Computed values

Formula; Space group; Method; Remark; Result
anatase TiO2; I41/amd; LDA; -; "conventional cell volume 132.9 Å³; number of formula units Z 4"
Cs2HgTe2; Ibam; r2SCAN; -; "conventional cell volume 939.2 Å³; number of formula units Z 4; volume per atom 46.96 Å³"
Bi2Cl2I3Br; P1; r²SCAN+D3(BJ); -; "conventional cell volume 315.4 Å³; number of formula units Z 1"
K2NaTa3O9; P-3m1; HISS+SOC; -; "conventional cell volume 185.4 Å³; number of formula units Z 1"
SnO2; P6422; PBEsol; -; "conventional cell volume 202.6 Å³; number of formula units Z 3"
KLiTe; P4/nmm; PET-OMAD-S (machine-learned potential); -; "conventional cell volume 174.1 Å³; number of atoms in the cell 6"
Pb2SSe; R-3m; PET-MAD-S 1.6 (machine-learned potential); -; "conventional cell volume (hexagonal axes) 337.5 Å³; number of formula units Z 3; volume per atom 28.13 Å³"
LiHoAuAl; F-43m; r2SCAN; -; conventional cell volume (Z = 4) 290.1 Å³
Ba5GaRu2O11; Pnma; r2SCAN; -; "conventional cell volume (Z = 4) 1228 Å³; volume per atom 16.16 Å³"
BaCd4Al12Se9S12; Fmm2; r2SCAN; -; "conventional cell volume 3748 Å³; number of atoms in the cell 152; volume per atom 24.66 Å³"
Cs2VO(P2O7); Pnma; r²SCAN+U; -; conventional cell volume (Z = 4) 929.2 Å³
AgPAsN; C2; SevenNet-l3i5 (machine-learned potential); -; "conventional cell volume 262.5 Å³; number of atoms in the cell 16"
Ba2LaRu3O12; C2/m; r2SCAN; -; "conventional cell volume 492.5 Å³; number of formula units Z 2"
Ag2BiMnS4; Pmn21; r2SCAN; -; "conventional cell volume 388.3 Å³; number of atoms in the cell 16; volume per atom 24.27 Å³"
PtS2; P-3m1; HSE06+D3; -; "conventional cell volume 51.15 Å³; number of atoms in the cell 3"
V4AlGeC2; P-6m2; r2SCAN; -; "conventional cell volume 94.24 Å³; number of formula units Z 1"
C9H10Cl2CuN2; P-1; r²SCAN+rVV10; -; "conventional cell volume 526.6 Å³; number of atoms in the cell 48"
RbCo2Ni2As2; R-3m; r2SCAN; -; "conventional cell volume (hexagonal axes) 369.4 Å³; number of formula units Z 3"
Zn2TeSe; I-42d; PBEsol; -; "conventional cell volume 398.5 Å³; number of atoms in the cell 16"
Cu3AgIn4Te8; R3m; r2SCAN; -; conventional cell volume (hexagonal axes, 48 atoms) 1496 Å³
Hf2TiGe2; C2/m; r2SCAN; -; conventional cell volume (20 atoms) 363.4 Å³
BaAu2P4; Fddd; N12; -; conventional cell volume (Z = 8) 1256 Å³
RbCuZrTe3; Cmcm; r²SCAN+rVV10; -; "conventional cell volume 729.8 Å³; number of atoms in the cell 24"
zincblende SiGe; F-43m; vdW-DF-cx; -; "conventional cell volume 175.6 Å³; number of atoms in the cell 8"
Cd2SnO4; Pbam; SevenNet-0 (machine-learned potential); -; "conventional cell volume 186.2 Å³; number of atoms in the cell 14"
NaLiRb2S2; C2; LDA; -; "conventional cell volume 326.9 Å³; number of formula units Z 2"
AgCoSnO4; Imma; PBE+U; -; "conventional cell volume 342.4 Å³; number of atoms in the cell 28; volume per atom 12.23 Å³"
Co2CdSi; Cmmm; PBEsol; doubtful: it relaxed to a cell whose proportions differ from the given one's by over 8%; "conventional cell volume 97.75 Å³; number of atoms in the cell 8"
delta-NbN; -; PBEsol; -; "conventional cell volume 83.90 Å³; number of atoms in the cell 8"
As2SeTe2; C2/m; PET-OMAD-S+D3(BJ) (machine-learned potential); -; conventional cell volume (20 atoms) 477.3 Å³
Nb2Al; I4/mmm; PET-OMAD-S (machine-learned potential); -; "conventional cell volume (6 atoms) 102.9 Å³; volume per atom 17.15 Å³"
Ga7Al3; C2/m; r²SCAN+D4; -; "conventional cell volume 333.7 Å³; number of formula units Z 2"